Ti2Rh2SbAs (space group Pm, #6), tellurium atom occupying an arsenic lattice site, Wyckoff position 1b at (0.62, 0.5, 0.37); HSE06; (0/+) defect level above the top of the valence band 1.21 eV; donor ionization energy (0/+) 0.29 eV
CaCrO4 (calcium chromium oxide) (space group I41/amd, #141), fluorine atom occupying an oxygen lattice site; r²SCAN with HSE06 band edges; (0/+) defect level above the top of the valence band 2.32 eV; donor ionization energy (0/+) 1.38 eV
Y2Te3 (yttrium telluride) (space group R-3m, #166), hydrogen interstitial defect; HSE06; (−/+) defect level above the top of the valence band 0.79 eV; (−/+) defect level below the bottom of the conduction band 0.72 eV
CuGa3As2Se2 (space group P-4m2), Cu vacancy; DD-RSH-CAM; acceptor ionization energy (−/0) 0.05 eV; (−/0) defect level below the bottom of the conduction band 1.24 eV
Zn8Se7S (space group F-43m, #216), iron atom occupying a zinc lattice site, 16e (0.62, 0.62, 0.62); HSE06; (0/+) defect level above the top of the valence band 0.23 eV; donor ionization energy (0/+) 2.23 eV
Li2HPO3·H2O (space group P21/c, #14), chlorine atom occupying an oxygen lattice site, 4e (0.26, 0.14, 0.25); HSE06; (−/+) defect level above the top of the valence band 3.97 eV; (−/+) defect level below the bottom of the conduction band 3.94 eV
BaSe2 (space group C2/c), P on Se's site; DD-RSH-CAM; (0/+) defect level above the top of the valence band 0.36 eV; donor ionization energy (0/+) 1.64 eV; acceptor ionization energy (−/0) 1.56 eV; (−/0) defect level below the bottom of the conduction band 0.44 eV
HfTiO4 (hafnium titanium oxide) (space group P2/c, #13), hydrogen interstitial defect; DD-RSH-CAM; (0/+) defect level above the top of the valence band 4.11 eV; acceptor ionization energy (−/0) 5.27 eV
Y3Cu3Sb4 (yttrium copper antimonide) (space group I-43d, #220), zirconium atom occupying an yttrium lattice site; r²SCAN with HSE06 band edges; (0/+) defect level above the top of the valence band 0.62 eV; donor ionization energy (0/+) 0.01 eV
bixbyite In2O3 (space group Ia-3, #206), pair made of a fluorine interstitial defect and a carbon atom occupying an oxygen lattice site; HSE06 (remark: C_O–F_i(+2) can rearrange into a lower defect; at or just beyond a band edge in HSE06); (0/2+) defect level above the top of the valence band 2.92 eV; (0/2+) defect level below the bottom of the conduction band -0.32 eV
CdSiP2 (space group I-42d), Cd on P's site; DD-RSH-CAM (remark: further charges may be stable); acceptor ionization energy (−/0) 1.55 eV; (−/0) defect level below the bottom of the conduction band 0.49 eV
Y2Mo4O15 (yttrium molybdenum oxide) (space group P21/c, #14), fluorine atom occupying an oxygen lattice site, 4e (0.28, 0.65, 0.08); HSE06; (0/+) defect level above the top of the valence band 3.86 eV; donor ionization energy (0/+) 0.94 eV
La(CN2)Cl (space group P21/m, #11), sulfur atom occupying a chlorine lattice site; r²SCAN with HSE06 band edges; (0/+) defect level above the top of the valence band 0.55 eV; donor ionization energy (0/+) 4.11 eV; acceptor ionization energy (−/0) 1.04 eV; (−/0) defect level below the bottom of the conduction band 3.62 eV
quartz (SiO2) (space group P3221, #154), pair made of a lithium interstitial defect and an aluminum atom occupying a silicon lattice site; PBE0; (0/+) defect level above the top of the valence band 0.66 eV
Hf7TiO16 (hafnium titanium oxide) (space group P1, #1), aluminum atom occupying a titanium lattice site; HSE06; acceptor ionization energy (−/0) 1.00 eV; (−/0) defect level below the bottom of the conduction band 3.75 eV
HfO2 (hafnium oxide) (space group Pca21, #29), pair made of a hydrogen interstitial defect and the oxygen vacancy; HSE06; (3−/−) defect level above the top of the valence band 5.52 eV; (3−/−) defect level below the bottom of the conduction band 0.56 eV